First-principles data

crystal; space group; functional; result
4H-Ag; P63/mmc; GFN1-xTB (tight binding); "conventional cell volume 75.72 Å³; number of atoms in the cell 4"
RhSn; No. 194; PET-OMAD-S (machine-learned potential); "volume of the unit cell (Z = 2) 74.77 Å³; volume per atom 18.69 Å³"
Ti3Mo2Ga; Cmmm; DFT-r2SCAN; "unit cell volume 378.5 Å³; number of atoms in the cell 24"
RbTlPb2S3; No. 2; r2SCAN+rVV10; unit cell volume (14 atoms) 423.4 Å³
WRu2Ir; P4/mmm; SevenNet-0 (machine-learned potential); "unit cell volume 58.45 Å³; number of atoms in the cell 4; volume per atom 14.61 Å³"
PdSnSb2; Cmmm; PET-MAD-S 1.6 (machine-learned potential); "volume of the conventional unit cell 198.2 Å³; number of atoms in the cell 8"
Zr2MoSi2; No. 12; DFT-PBEsol; conventional cell volume (Z = 4) 342.8 Å³
zinc-blende indium(III) antimonide; -; DFT-PBE; "cell volume 292.2 Å³; number of atoms in the cell 8; volume per atom 36.53 Å³"
Sc3MgPtP5; No. 164; r2SCAN+rVV10; "conventional cell volume 1459 Å³; number of atoms in the cell 80; volume per atom 18.24 Å³"
RuNiAl2; No. 123; GAM; cell volume V (Z = 1) 51.31 Å³
Sc9C2S8; No. 2; DFT-r2SCAN; "volume of the unit cell 330.6 Å³; number of atoms in the cell 19"
YRh2; Fd-3m; PET-OMat-S (machine-learned potential); volume of the unit cell (Z = 8) 429.2 Å³
In4S3Se3; R32; PET-MAD-S 1.6 (machine-learned potential); "unit cell volume (hexagonal axes) 719.2 Å³; number of formula units Z 3"
ordered InP0.5Sb0.5; No. 123; DFT-PBEsol; "volume of the conventional unit cell (4 atoms) 96.66 Å³; volume per atom 24.16 Å³"
InGa3BP5; No. 160; MACE-MPA-0 (machine-learned potential); unit-cell volume (hexagonal axes, Z = 3) 603.1 Å³
Tl2CdSnTe4; I-42m; DFT-PBE; "unit cell volume 552.1 Å³; number of atoms in the cell 16"
K2Sc2O2TeS; No. 25; DFT-PBEsol; cell volume V (8 atoms) 202.1 Å³
In2GaAs3; No. 44; DFT (LDA); volume of the unit cell (12 atoms) 307.1 Å³
PbNbF6; No. 225; MS1; "unit cell volume 702.8 Å³; number of atoms in the cell 32; volume per atom 21.96 Å³"
Zr3AlC; No. 221; PET-MAD-S 1.6 (machine-learned potential); "volume of the conventional unit cell 92.53 Å³; number of formula units Z 1; volume per atom 18.51 Å³"
trititanium aluminide; No. 139; DFT-r2SCAN; unit cell volume (Z = 2) 133.1 Å³
Zr4C2TeSe; P-6m2; DFT-HSE06; volume of the unit cell (8 atoms) 136.4 Å³
siderite (ferrous carbonate); -; PET-OMat-S (machine-learned potential); "volume of the conventional unit cell (hexagonal axes) 305.9 Å³; number of atoms in the cell 30"
Pd2AuIn; P4/mmm; DFT-PBEsol; "unit cell volume 64.98 Å³; number of formula units Z 1"